Calculated properties

PbMgSc4S8 (space group F-43m)
functional: hybrid DFT (HSE06)
magnetic moment: 0.00 μB/formula unit

A15 Nb3Ge
functional: DFT (PBE)
net magnetic moment: 0.00 μB/formula unit

monoclinic Rb3U2TiS6 (space group C2/m)
functional: r²SCAN+rVV10
magnetic moment: 7.00 μB/formula unit

trigonal BN (space group P-3c1)
functional: r²SCAN+D4
magnetic moment: 0.00 μB/formula unit

Ca2FeMoO6 (space group Fm-3m)
functional: DFT (PBEsol)
remark: another spin order may be lower
total magnetic moment: 3.98 μB per formula unit

hexagonal La3WO6Cl3 (space group P6_3/m)
functional: DFT (r2SCAN)
net magnetic moment: 0.00 μB/formula unit

hexagonal AgNbS2 (space group P6_3/mmc)
functional: r²SCAN+rVV10
total magnetic moment: 0.00 μB/formula unit

cubic KGdAg4 (space group F-43m)
functional: DFT (r2SCAN)
net moment m per formula unit: 0.00 μ_B

monoclinic Mg2Ga2AlVS6Se2 (space group Cm)
functional: WC
remark: another spin order may be lower
total magnetic moment per formula unit: 2.00 μB

monoclinic K2CeNp2S6 (space group C2/m)
functional: r²SCAN+rVV10
net moment m per formula unit: 8.00 μ_B

cubic CsLiIn2Br6 (space group F-43m)
functional: DFT (r2SCAN)
magnetic moment: 0.00 μB per formula unit

monoclinic Ti3MoS4Se2Te2 (space group Cm)
functional: rVV10
remark: another spin order may be lower
magnetic moment: 1.75 μB/formula unit

monoclinic Lu2VW2Si4 (space group P2_1/c)
functional: DFT (PBE)
total magnetic moment per formula unit: 0.00 μB

orthorhombic FrHgF5 (space group Imma)
functional: DFT (r2SCAN)
total magnetic moment: 0.10 μB per formula unit

monoclinic Al4As2Se3 (space group Cc)
functional: r²SCAN+rVV10
total spin moment: 0.00 μB/formula unit

rhombohedral MgSbTe3 (space group R3m)
functional: DFT (r2SCAN)
magnetic moment: 0.00 μB per formula unit

orthorhombic PbLu2Se4 (space group Cmmm)
functional: r²SCAN+rVV10
total spin moment: 0.00 μB per formula unit

orthorhombic WTe2O7 (space group Pmn2_1)
functional: r²SCAN+D4
net moment m per formula unit: 0.00 μ_B

AgBi2O2Cl3 (space group I4/mmm)
functional: r²SCAN+rVV10
total spin moment: 0.00 μB per formula unit

tetragonal Pt2Ni (space group I4/mmm)
functional: WC
net moment m per formula unit: 1.35 μ_B

Fe4SnSe9 (space group P-1)
functional: r²SCAN+rVV10
total magnetic moment per formula unit: 0.00 μB

monoclinic YGaGeO5 (space group C2/c)
functional: DFT (r2SCAN)
total spin moment: 0.00 μB per formula unit

NaCoF6 (space group R-3m)
functional: r²SCAN+U
net magnetic moment: 0.00 μB per formula unit

monoclinic Nb5In (space group C2/m)
functional: DFT (r2SCAN)
magnetic moment: 0.00 μB per formula unit

tetragonal Ag2TiAl (space group P4mm)
functional: DFT (r2SCAN)
remark: the magnetic order is undecided
magnetic moment per formula unit: 0.00 μB

PaSi2 (space group P6/mmm)
functional: DFT (r2SCAN)
net moment: 0.00 μB/formula unit

rhombohedral SrSnF6 (space group R-3)
functional: DFT (r2SCAN)
net magnetic moment: 0.00 μB/formula unit

rhombohedral Na3MnCr3S8 (space group R-3m)
functional: DFT (r2SCAN)
magnetic moment: 12.0 μB/formula unit

tetragonal Eu7Co4InGa12 (space group P4/m)
functional: PBE+U
remark: another spin order may be lower
magnetic moment per formula unit: 50.57 μB

monoclinic KFeZr2Se5 (space group P2_1/m)
functional: DFT (r2SCAN)
magnetic moment: 0.00 μB/formula unit

NpFe2Si2 (space group I4/mmm)
functional: DFT (PBEsol)
remark: other calculations of this phase find no net moment
magnetic moment: 2.72 μB per formula unit

trigonal HgTe5 (space group P3_221)
functional: r²SCAN+rVV10
magnetic moment: 0.00 μB per formula unit